With r²SCAN, we obtain for Au₅PdSr₆ [Cmmm] a hull distance of 65 meV/atom, an atomization energy per atom of 3.39 eV per atom, an electronic density of states at the Fermi level N(EF) of 0.62 per eV per atom, an unrenormalized Sommerfeld coefficient γ0 of 17.6 mJ/(mol K²), a density ρ of 8.23 g cm⁻³ and a formation energy E_f calculated with spin–orbit coupling (SOC) of -0.720 eV per atom.

Calculations on Ga₂NiSc [Cmcm] with PBEsol+DMFT yield a Sommerfeld coefficient γ of 3.432 mJ/(mol K²).

With r²SCAN, we obtain for RhNiSr₃O₆ [R3̄c] a hull distance of 0.0 meV/atom, an atomization energy per atom of 5.13 eV per atom, an electronic density of states at the Fermi level N(EF) of 0.32 per eV per atom, an unrenormalized Sommerfeld coefficient γ0 of 8.2 mJ/(mol K²) and a density ρ of 5.92 g cm⁻³.

Calculations on Pt₃Fe₅ [Cmmm] with r²SCAN yield a hull distance of 32 meV/atom, an atomization energy per atom of 5.29 eV per atom, an electronic density of states at the Fermi level N(EF) of 0.55 per eV per atom, an unrenormalized Sommerfeld coefficient γ0 of 10.40 mJ/(mol K²), a density ρ of 13.22 g cm⁻³ and a formation energy E_f calculated with spin–orbit coupling (SOC) of -0.234 eV per atom.